H2PtRb2 [I4/mmm, No. 139] was studied in HSE, where its calculated smallest direct band-gap energy Eg,dir equals 2.92 eV, its calculated energy gap including spin-orbit interaction equals 2.57 eV and its calculated direct band gap with SOC equals 2.57 eV. Within HSE, C16H10S2 [P-1, No. 2] is found to have a calculated smallest direct band-gap energy Eg,dir of 3.71 eV and a calculated energy gap including spin-orbit interaction of 3.69 eV. CoP4O12 [P-1] was studied in HSE, where its calculated smallest direct band-gap energy Eg,dir equals 2.30 eV. Within HSE, NaAc(CN2)2 [I422] is found to have a calculated smallest direct band-gap energy Eg,dir of 4.87 eV, a calculated energy gap including spin-orbit interaction of 4.59 eV and a calculated direct band gap with SOC of 4.88 eV.